r²SCAN run on Au3Ge2(100) surface in P-1, slab thickness = 9.8 Å finished: density of states within about 0.2 eV of the Fermi level = 0.367 states/eV per atom
r²SCAN run on ZrNi2B2 in I4/mmm finished: formation energy = -0.66 eV/atom
r²SCAN run on Al10Si2O19 in Pm finished: volume = 11.2 Å³/atom
r²SCAN run on Sc3Ir in Pnma (remark: metallic, and in good metals electrons carry most of the heat) finished: bulk over shear modulus = 2.63, longitudinal sound speed = 4.50 km/s, transverse sound speed = 2.26 km/s, mean sound speed = 2.53 km/s, Debye temperature = 272 K, minimum lattice thermal conductivity = 0.65 W/(m K)
r²SCAN+U run on MgNiSnO4 in Imma, at 600 K finished: median free path (heat carriers) = 73 nm, median speed (heat carriers) = 3.7 km/s, median lifetime (heat carriers) = 18 ps
r²SCAN+rVV10 run on antimony sulfochloride (SbSCl) in Pnma finished: energy above hull = 0.0 meV/atom, cohesive energy = 3.08 eV/atom, density = 4.15 g/cm³, formation energy with spin-orbit coupling = -0.675 eV/atom
r²SCAN run on NdMo6Se8 in R-3 finished: electrons per atom (filled shells, Nd 5d) = 1.8, electrons per atom (filled shells, Mo 4d) = 5.2, band centre from the Fermi level (filled shells, Mo 4d) = -2.45 eV, electrons per atom (filled shells, Se 4p) = 4.4, band centre from the Fermi level (filled shells, Se 4p) = -3.54 eV
r²SCAN run on Bi2Cu(SeO3)4 in P21/c finished: elastic constant (C11) = 61.2 GPa, elastic constant (C12) = 24.1 GPa, elastic constant (C13) = 29.1 GPa, elastic constant (C22) = 50.8 GPa, elastic constant (C23) = 36.6 GPa, elastic constant (C33) = 104 GPa